Simulation summary

Calculations on the 155Gd Mössbauer spectrum of tetragonal Gd$_{10}$S$_{19}$ (P4$_{2}$/n) with r²SCAN yield a mean IS (vs. SmPd$_{3}$ source) of 0.60 mm/s.